Simulation summary

r²SCAN run on In12La3Ti in P4/mmm, No. 123 finished: electric field gradient Vzz at Ti = -1.06 ×10²¹ V/m², EFG asymmetry parameter η at the Ti site = 0.00, size of the Ti NMR quadrupolar coupling CQ = 6.30 MHz, highest nuclear quadrupole resonance frequency of titanium = 1.35 MHz
r2SCAN+U run on orthorhombic samarium nickelate finished: electric field gradient Vzz at Ni = -0.51 ×10²¹ V/m², EFG asymmetry parameter η at the Ni site = 0.70, size of the Ni NMR quadrupolar coupling CQ = 1.99 MHz, highest nuclear quadrupole resonance frequency of nickel = 1.07 MHz
r²SCAN run on NiS2Sc in P3m1, No. 156 finished: interband part of Im ε(ω) at a photon energy of 3 eV = 6.8, interband part of Im ε(ω) at a photon energy of 5 eV = 4.9
r2SCAN+rVV10 run on Rb3Te6U2Y in C2/m, No. 12 finished: m(U) = 2.83 Bohr magnetons
r2SCAN+rVV10 run on C7H7BrOS in P212121 finished: size of the S NMR quadrupolar coupling CQ = 32.2 MHz, highest nuclear quadrupole resonance frequency of sulfur = 16.3 MHz, electric field gradient Vzz at Br = 73.8 ×10²¹ V/m², EFG asymmetry parameter η at the Br site = 0.08, size of the Br NMR quadrupolar coupling CQ = 551 MHz, highest nuclear quadrupole resonance frequency of bromine = 276 MHz
r²SCAN run on Fe5IrPt2 in I4/mmm, No. 139 finished: saturation magnetic polarisation Js = 1.86 T, spin polarization P at the Fermi energy = -70 %
MS-B86bl run on Nb6Mn5Ru in Immm finished: density of electronic states g(E) within roughly 0.4 eV on either side of the Fermi level = 0.444 states/eV per atom
PBEsol run on BeCdSeTe in Pmm2 (remark: doubtful) finished: static k value = 10.8
r2SCAN+rVV10 run on orthorhombic ZnGeN2(010)/monoclinic AlGa3N4(010) [wurtzite (11-20)] stack finished: interfacial work of separation = 4.29 J m⁻², shortest distance across the interface = 1.89 angstrom, dipole-induced potential shift at the interface = 0.28 eV
r2SCAN+rVV10 run on ordered GeTe0.75Se0.25(10-14) surface in R3m, No. 160 finished: specific surface energy = 0.36 J m⁻²
HSE06 run on HfNb3O6 in R-3, No. 148 finished: total magnetic moment per atom = 0.00 μB per atom
r²SCAN run on Ca2FN2 in C2/c, No. 15 finished: B0 = 72 GPa
r²SCAN run on GaIn2Mg4 in Immm, No. 71 finished: DOS at the Fermi level = 0.27 per eV per atom
r2SCAN+rVV10 run on BaTm2Te4 in Pnma finished: elastic shear modulus = 24.9 GPa, modulus of elasticity = 63.3 GPa, Poisson's ratio σ = 0.27, ρ = 6.83 g cm⁻³, hydrostatic bulk modulus = 46.3 GPa, universal anisotropy index (5G_V/GR + KV/KR − 6) = 0.10
r²SCAN run on Mg2Pd5Pt4 in P-1 finished: Pd 4d contribution to N(EF) in states per eV per Pd atom = 1.00, Pt 5d contribution to N(EF) in states per eV per Pt atom = 1.20
r2SCAN+rVV10 shifted to the HSE06 gap run on HgK2SeTe in P21/m, No. 11 finished: long-wavelength index of refraction = 2.39, optical dielectric constant = 5.71, RI at 589 nm = 2.71, Δn(λ → ∞) = 0.458, birefringence value (Δn) at λ = 589 nm = 0.648, direct-transition absorption onset at α = 1 × 10⁴ cm⁻¹ = 1.70 eV